DFT results

* Cu<sub>2</sub>CdSnSe<sub>3</sub>Te (space group Cm), -0.5% biaxial strain in the (010) plane: BEEF-vdW volume per atom 27.4 Å³/atom
* MnV<sub>3</sub>O<sub>9</sub> (space group C2/c): r²SCAN+U E above hull 10 meV atom⁻¹, density 2.99 g/cc
* CoTiF<sub>6</sub> (space group R-3): r²SCAN+U formation enthalpy -3.17 eV/atom
* ZrMn6GaGe5 (space group P-6m2): hybrid DFT (HSE06) total magnetic moment per atom 1.74 μB/atom
* CoMn<sub>2</sub>Se<sub>4</sub> (space group C2/m): hybrid DFT (HSE06) calculated band gap in one spin channel 1.99 eV
* Ca<sub>3</sub>RhCu (space group P2<sub>1</sub>/m), +1.6% biaxial strain in the (100) plane: DFT (r2SCAN) unit-cell parameter a 7.685 angstrom, lattice parameter b 4.325 angstrom, c-axis length 8.278 angstrom, density 3.798 g/cc, average nearest-neighbor distance ⟨d<sub>NN</sub>⟩ 2.836 angstrom, shortest Cu–neighbor distance in the first coordination shell 2.348 angstrom
* Zr<sub>6</sub>PtSi<sub>2</sub> (space group P-62m): DFT (r2SCAN) closest Zr–Pt contact distance 2.70 angstrom, closest Zr–Si contact distance 2.83 angstrom
* AgCuZnSiTe<sub>4</sub> (space group I-4): r²SCAN+rVV10 shifted to the HSE06 gap calculated optical absorption onset relative to E<sub>g</sub> 0.06 eV, direct absorption onset at α = 10 μm⁻¹ 1.83 eV, direct absorption coefficient at 589 nm 14 per μm, limiting efficiency of a 0.5-micrometre-thick solar cell based on the direct absorption spectrum 28.8 %